First-principles data

AsSe (Pmma) / r2SCAN+rVV10 / volume of the conventional unit cell (4 atoms) 117.7 Å³
Ga4Si9P10Te3 (P42/mmc) / r2SCAN+rVV10 / unit cell volume 1005 Å³ / number of atoms in the cell 52